First-principles data

amorphous Te0.61Sb0.32Si0.07
functional: r2SCAN+rVV10
remark: a learned potential made the glass
material density: 5.58 g cm⁻³

hexagonal Mn2Te3 [P6_3/mcm, #193]
functional: DFT-r2SCAN
interband imaginary permittivity ε″ at 0.5 eV: 72
interband imaginary permittivity ε″ at 0.75 eV: 49
interband imaginary permittivity ε″ at 1 eV: 31
interband imaginary permittivity ε″ at 1.25 eV: 20
interband imaginary permittivity ε″ at 1.5 eV: 14
interband imaginary permittivity ε″ at 2 eV: 8.6

Sr2Zn3Ge [Pmm2]
functional: DFT-r2SCAN
D_calc: 4.91 g cm⁻³
E_hull (compound itself excluded from the hull): 34 meV atom⁻¹
cohesive energy of the solid: 2.39 eV atom⁻¹
density of states at the Fermi energy: 0.48 per eV per atom

rhombohedral ordered ZnTe0.75S0.25 [R3m, #160]
functional: HISS
calculated electronic band gap at the HISS level: 1.75 eV
calculated smallest vertical gap relative to the band gap Eg, both from HISS: 0.00 eV